Simulation summary

According to r2SCAN+rVV10, Ag7Cd [Fm-3m, No. 225] has a unit-cell volume of 551.4 Å³, a number of atoms in the cell of 32 and a volume per atom of 17.23 Å³. According to r2SCAN meta-GGA, B2 ScRu has a unit-cell volume of 32.76 Å³ and a number of formula units Z of 1. According to r2SCAN+rVV10, U2H2IBr3 [P3m1] has a unit-cell volume (Z = 1) of 200.6 Å³. According to r2SCAN meta-GGA, LaRh2In2 [P4/nmm, No. 129] has a unit-cell volume (10 atoms) of 221.1 Å³. According to r2SCAN+D3(BJ), GaBiSe2Te [P3m1, No. 156] has a unit-cell volume of 134.3 Å³ and a number of formula units Z of 1. At the PET-OMAD-S (machine-learned potential) level, Mo6C5 [C2/m, No. 12] shows a unit-cell volume (Z = 2) of 234.6 Å³. At the r2SCAN meta-GGA level, LaPd2As2 [I4/mmm] shows a unit-cell volume of 195.8 Å³ and a number of formula units Z of 2. According to r2SCAN meta-GGA, Pr2Zr2O7 [Fd-3m, No. 227] has a unit-cell volume (Z = 8) of 1247 Å³ and a volume per atom of 14.17 Å³. According to r2SCAN+rVV10, TiSn(BO3)2 [R-3, No. 148] has a unit-cell volume (hexagonal axes) of 330.0 Å³ and a number of atoms in the cell of 30. At the PET-OMAD-S (machine-learned potential) level, Sr4Ir4Ga2PbGe [I4mm, No. 107] shows a unit-cell volume (24 atoms) of 565.4 Å³ and a volume per atom of 23.56 Å³. According to PET-OMat-S (machine-learned potential), MoCu3Al2 [P4/mmm, No. 123] has a unit-cell volume (Z = 1) of 79.69 Å³. At the DFT (PBEsol) level, SrGeCl6 [R-3m] shows a unit-cell volume (hexagonal axes, 24 atoms) of 699.0 Å³. At the r2SCAN meta-GGA level, Lu4Nb2O11 [P2, No. 3] shows a unit-cell volume (Z = 1) of 214.7 Å³. At the r2SCANh level, Ca7(CN2)3F8 [R-3m, No. 166] shows a unit-cell volume (hexagonal axes) of 1008 Å³ and a number of formula units Z of 3. According to r2SCAN meta-GGA, CsTh2Te3 [P63/mmc, No. 194] has a unit-cell volume of 466.4 Å³, a number of atoms in the cell of 12 and a volume per atom of 38.87 Å³. According to r2SCAN meta-GGA, La5Au [Cm, No. 8] has a unit-cell volume of 416.0 Å³ and a number of formula units Z of 2. At the r2SCAN+D3(BJ) level, Sn4S2Se5Te [P3m1, No. 156] shows a unit-cell volume of 314.1 Å³ and a number of formula units Z of 1. According to r2SCAN+U, K2FeNpO6 [Fm-3m, No. 225] has a unit-cell volume of 532.0 Å³ and a number of atoms in the cell of 40. At the r2SCAN meta-GGA level, Cs4BiNbCl12 [R-3m, No. 166] shows a unit-cell volume (hexagonal axes) of 1796 Å³ and a number of atoms in the cell of 54. At the r2SCAN meta-GGA level, BaCaHgF6 [Imm2, No. 44] shows a unit-cell volume (18 atoms) of 282.7 Å³ and a volume per atom of 15.70 Å³. At the r2SCAN meta-GGA level, Rb3NaHf2S6 [C2/m] shows a unit-cell volume (24 atoms) of 605.0 Å³. According to PET-OMat-S (machine-learned potential), rock-salt YSb [Fm-3m] has a unit-cell volume of 239.2 Å³, a number of formula units Z of 4 and a volume per atom of 29.90 Å³. At the SevenNet-0+D3(BJ) (machine-learned potential) level, demicheleite-(Cl) (BiSCl) shows a unit-cell volume of 302.5 Å³ and a number of formula units Z of 4. At the r2SCAN meta-GGA level, ScHfW3C5 [Pmm2] shows a unit-cell volume (Z = 2) of 219.2 Å³ and a volume per atom of 10.96 Å³.